DFT results

Crystal; Symmetry; Functional; CIELAB lightness L*; Color coordinate a*; b* value; Colour coordinate C* (CIELAB)
tetragonal Ca2Ag5Zn2; #123; DFT-r2SCAN; 91; 1; 3; 3
monoclinic La4NiRh; #11; DFT-r2SCAN; 80; 0.00; 4; 4
tetragonal Sc2MgCu2; #127; DFT-r2SCAN; 80; 0.00; 5; 5
tetragonal MgZrSb; #129; DFT-r2SCAN; 73; 0.00; -5; 5
Sr5YS6; C2/m; r2SCAN+rVV10; 36; -2; -10; 10
tetragonal Au6ZnSb; #123; DFT-r2SCAN; 86; 2; 7; 7
tetragonal Zr3TlIn2; #123; DFT-r2SCAN; 74; 3; -1; 3
La3Pt2Si2N3; I4/mmm; DFT-r2SCAN; 61; -3; 1; 3
tetragonal Cu2AuAsSe4; #121; DFT-r2SCAN; 69; -7; 5; 9
Li4Pt2AlGe; P-4m2; DFT-r2SCAN; 90; 0.00; 17; 17
hexagonal YPdGa; #187; DFT-r2SCAN; 84; -6; 17; 18
tetragonal SrPdCuSi2; #119; DFT-r2SCAN; 75; -1; 19; 19
orthorhombic Sr2Ga3Ge4; #64; DFT-r2SCAN; 84; 1; 3; 3
Nb2GaB; P63/mmc; DFT-r2SCAN; 74; 1; -2; 2
monoclinic Ca2PdBi2; #12; r2SCAN+rVV10; 67; 2; -1; 2
Ti3NbRh4; Pmma; DFT-r2SCAN; 78; 3; 3; 4